DFT results

Calculations on the (31-2) surface of NiV4S8 (space group C2/m) (ending in half a plane of S over S and V) with r²SCAN yield a workfunction of 5.45 eV. Calculations on the (100) facet of GaRhTa (space group Pnma) with r²SCAN yield a workfunction of 4.25 eV. With r²SCAN, we obtain for the (101) facet of Co2TiB4 (space group Immm) (top layer a half layer of Ti, then B) a workfunction of 4.21 eV. With r²SCAN, we obtain for the (0001) surface of ZrFe6Ge6 (space group P6/mmm) (ending in 2 Ge over Ge) a workfunction of 5.10 eV. Calculations on the (100) facet of ordered InAs0.5Sb0.5 (space group C2/m) (13.5 Å thick film) with r²SCAN yield a workfunction of 4.17 eV. With r²SCAN, we obtain for the (0001) facet of Pd2Pt7 (space group P-31m) (6.8 Å thick film) a workfunction of 5.85 eV. With r²SCAN, we obtain for the (001) facet of Zr4N3 (space group I4/mmm) (top layer Zr, then 2 N) a workfunction of 2.30 eV. With r²SCAN, we obtain for the (20-1) facet of Sn2Cu5S7 (space group C2) (top layer Cu, then S) a workfunction of 5.18 eV.